With DFT (LDA), we obtain for Pt2SOTe2 (Cm) a calculated band gap of 0.00 eV.
Calculations on AlGaCu2O4 (P-3m1) with DFT (r2SCAN) yield a lowest Γ-point phonon frequency excluding acoustic modes (imaginary reported as negative) of 51.17 1/cm, a lattice thermal conductivity (κxx + κyy + κzz)/3 at 300 K of 39.88 W/(m K), a lattice thermal conductivity perpendicular to the c axis at 300 K of 33.53 W/(m K), a κL along the c axis at 300 K of 52.59 W/(m K) and a directionally averaged lattice thermal conductivity at 300 K without isotope scattering of 40.53 W/(m K).